Simulation summary

rhombohedral FeTi3V2(PO4)6 (space group R3) | r2SCAN+U | volume of the unit cell (hexagonal axes, 108 atoms): 1321 Å³
tetragonal Nb3GeO8 (space group P4/mmm) | PBE+U | volume of the unit cell: 128.2 Å³ | number of atoms in the cell: 12 | volume per atom: 10.68 Å³
orthorhombic La3GaO6 (space group Cmc21) | HSE | volume of the unit cell: 629.2 Å³ | number of formula units Z: 4 | volume per atom: 15.73 Å³
rhombohedral In4Al3P3As4 (space group R3m) | GFN1-xTB (tight binding) | volume of the unit cell (hexagonal axes, 42 atoms): 1027 Å³
tetragonal IrCu2Ni (space group I4/mmm) | PET-OMat-S (machine-learned potential) | volume of the unit cell: 98.71 Å³ | number of formula units Z: 2
Fr2TeBr4Cl2 (space group I4/mmm) | r2SCAN+rVV10 | volume of the unit cell (18 atoms): 635.0 Å³
orthorhombic Sr3PbTe4 (space group Pmmm) | r2SCAN+rVV10 | volume of the unit cell (8 atoms): 291.4 Å³ | volume per atom: 36.42 Å³
orthorhombic TaRu3Al2 (space group Cmmm) | HSEsol | volume of the unit cell: 164.9 Å³ | number of formula units Z: 2
tetragonal CuCd2AlSe4 (space group I-4) | GGA-PBEsol | volume of the unit cell: 391.6 Å³ | number of formula units Z: 2 | volume per atom: 24.48 Å³
trigonal Pb5CdS6 (space group P-3m1) | GGA-PBEsol | volume of the unit cell (Z = 1): 295.3 Å³
tetragonal CoPtCu (space group I4mm) | r²SCAN | volume of the unit cell (Z = 2): 76.99 Å³ | volume per atom: 12.83 Å³
cubic NaSbTe2 (space group Fd-3m) | r2SCAN+rVV10 | volume of the unit cell (64 atoms): 1980 Å³